Simulation summary

[hybrid DFT (HSE06)] scandium tantalate (ScTaO4) in P2/c, lattice parameters set to ScBiO4 values: calculated band gap = 5.4 eV
[HSE06 + spin-orbit coupling] Ti2NiRuSb2 in I-42d, free carriers (electrons): Seebeck coefficient at 600 K (doping 1e+18 per cm³) = -620 μV/K, Seebeck coefficient at 600 K (doping 1e+19 per cm³) = -434 μV/K, Seebeck coefficient at 600 K (doping 1e+20 per cm³) = -243 μV/K, Seebeck coefficient at 600 K (doping 1e+21 per cm³) = -89 μV/K
[r2SCAN+U] Sr5Ca3Mn5Ti3O24 in P1: electron density of states mass = 1.3 m_e, effective density of conduction states at 300 K = 3.9e+19 per cm³, distance to the next conduction band of its spin = 0.18 eV, distance to the conduction bottom of the other spin = 0.00 eV, hole mass = 2.5 m_e, hole density of states mass = 4.2 m_e
[DFT (r2SCAN)] Ni6CuAl5 in Immm: field gradient Vzz (Cu) = 0.29 ×10²¹ V/m², field gradient's asymmetry (Cu) = 0.89, quadrupole coupling size (Cu) = 1.53 MHz, highest NQR line (Cu) = 0.859 MHz
[DFT (r2SCAN)] BaAlRuO6 in P312: electrons per atom (filled shells, Ba 5p) = 5.9, band centre from the valence band top (filled shells, Ba 5p) = -10.69 eV, electrons per atom (filled shells, Al 3p) = 0.6, band centre from the valence band top (filled shells, Al 3p) = -4.25 eV, electrons per atom (filled shells, Ru 4d) = 5.3, band centre from the valence band top (filled shells, Ru 4d) = -5.37 eV
[r2SCAN+rVV10] LaRh4Bi12 in Im-3: shear modulus = 32 GPa, Young's modulus = 84 GPa
[DFT (r2SCAN)] CaRh6As4 in P-6m2: electron phonon coupling lambda = 0.52, three lowest branches share of lambda = 19 %, superconducting temperature = 1.4 K, superconducting temperature anisotropic = 1.5 K, superconducting temperature by McMillan's formula = 1.6 K, superconducting temperature by Allen and Dynes formula = 1.6 K
[hybrid DFT (HSE06)] RbAgS in P6_3/mmc: calculated band gap = 1.4 eV
[DFT (r2SCAN)] Li2MgSnS4 in P2/m: lowest optical phonon at the zone centre (negative if imaginary) = 99.50 cm⁻¹
[DFT (r2SCAN)] Co2NiRh in I4/mmm: colour CIELAB (L*) = 84, colour CIELAB (a*) = 2, colour CIELAB (b*) = -1, colour CIELAB (C*) = 2
[r2SCAN+DMFT at 600 K] Li2NiO2 in P-3m1: share of one kind of magnetic ion in the states at the poorer edge of the gap by DMFT = 48 %
[DFT (r2SCAN)] Dy4RhCd in F-43m: states at the Fermi level = 0.74 per eV per atom
[MACE-MPA-0 (machine-learned potential)] NbNi2Al in P4/mmm, (110) surface, 17.6 Å slab: surface energy = 1.9 J/m²
[r2SCAN+rVV10 with HSE06 band edges] BaAgScSe3 in P21/m, interstitial H, in the growth that favours it most: formation energy with Fermi level in mid gap = 1.71 eV
[r2SCAN with HSE06 band edges] zinc-blende ZnSe in F-43m, oxygen substituting for selenium (OSe), optimal growth conditions for forming the defect: formation energy with Fermi level at valence band top (charge 0) = 1.03 eV, formation energy with Fermi level at valence band top (charge -1) = 3.67 eV
[strained cells' stresses (r2SCAN+rVV10)] AgInTeSe in I212121, temperature: 600, bands: hse06, carriers: electrons, doping: 19: longitudinal modulus, as AMSET was given it = 65 GPa